Simulation summary

Formula; Symmetry; Functional; Result
AuGa3; #223; optB88-vdW; "unit cell volume 156.5 Å³; number of atoms in the cell 8"
NiAu2Zn2; #12; DFT-r2SCAN; "unit cell volume (Z = 2) 146.3 Å³; volume per atom 14.63 Å³"
CsRb3O2; R-3m; DFT-HSE06; "unit cell volume (hexagonal axes) 1140 Å³; number of formula units Z 6; volume per atom 31.66 Å³"
Hf2IrCu; #123; DFT-r2SCAN; "unit cell volume 68.32 Å³; number of atoms in the cell 4"
VPtS4; #10; PBE+D3(BJ); "unit cell volume 104.3 Å³; number of formula units Z 1"
SnZrMoSe6; #156; rVV10; unit cell volume (Z = 1) 222.4 Å³
ReO3 (rhenium(VI) oxide); #63; DFT-r2SCAN; volume of the conventional unit cell (16 atoms) 200.8 Å³
Th3P4-type Sm3S4; -; DFT-r2SCAN; "volume of the unit cell (28 atoms) 609.8 Å³; volume per atom 21.78 Å³"
CeOS; #216; r2SCAN+D3(BJ); "cell volume 222.5 Å³; number of formula units Z 4"
Zn5Se4S; I-4; r2SCAN+rVV10; cell volume V (20 atoms) 435.4 Å³
MgZn5Se4Te2; #157; SevenNet-l3i5 (machine-learned potential); "unit cell volume 315.1 Å³; number of atoms in the cell 12"
Hg2Zn5S7; #119; Stillinger-Weber (force field); "conventional cell volume 594.5 Å³; number of atoms in the cell 28; volume per atom 21.23 Å³"
AlIn; #123; AM05; "unit cell volume 42.02 Å³; number of atoms in the cell 2"
Hf3Fe4In; R-3m; DFT-HSE06; "unit cell volume (hexagonal axes) 360.7 Å³; number of atoms in the cell 24"
HfW; #227; HISS+SOC; "unit cell volume 292.4 Å³; number of atoms in the cell 16"
Au3Zn2; #12; SG4; "volume of the conventional unit cell 156.4 Å³; number of atoms in the cell 10"
Cs2AcLaS3O; #6; MACE-MPA-0+D3(BJ) (machine-learned potential); "volume of the unit cell 244.8 Å³; number of atoms in the cell 8"
CsRbLa2O4; #187; DFT-PBEsol; "cell volume V 159.0 Å³; number of formula units Z 1"
YCo3Ni2; P6/mmm; DFT-r2SCAN; unit cell volume (6 atoms) 81.84 Å³
InAl2P2Sb; #119; RPBE; "unit cell volume (Z = 2) 313.2 Å³; volume per atom 26.10 Å³"
Ti3Au4In; #123; DFT-r2SCAN; "volume of the unit cell 141.0 Å³; number of atoms in the cell 8"
Ta2Nb5Mo4; #12; DFT-r2SCAN; unit-cell volume (Z = 2) 374.4 Å³
rock-salt calcia; -; PET-OMAD-S (machine-learned potential); cell volume (Z = 4) 108.3 Å³
NaLiNpO4; #74; DFT-r2SCAN; "volume of the unit cell 373.8 Å³; number of formula units Z 4"
B2 AlRu; #221; optB86b-vdW; "unit cell volume 26.76 Å³; number of formula units Z 1"
Rb2CaZn2SeS3; #8; DFT-PBEsol; "unit cell volume 449.7 Å³; number of formula units Z 2"
CsK2TeF; #123; r2SCAN+rVV10; "unit cell volume (Z = 1) 162.2 Å³; volume per atom 32.43 Å³"
YPt7Ge2; #139; DFT-r2SCAN; "conventional cell volume 336.6 Å³; number of formula units Z 2"
BaCu2Te2; I4/mmm; r2SCAN+rVV10; "unit cell volume 253.6 Å³; number of formula units Z 2"
GeSi2N4; #6; DFT-PBE; cell volume V (Z = 2) 157.9 Å³
β-dimagnesium silicide; -; PET-OMATPES (a learned potential that was trained on r2SCAN), at its own relaxed structure and not DFT's; "unit-cell volume 254.2 Å³; number of atoms in the cell 12"
YMgCo2; #51; DFT-r2SCAN; "volume of the unit cell (Z = 2) 146.7 Å³; volume per atom 18.34 Å³"